First-principles data

Task: estimate the SevenNet-l3i5 (machine-learned potential) result for PtCoO₂ [R-3m, #166].
Answer: cell volume V (hexagonal axes) 126.7 Å³ and number of formula units Z 3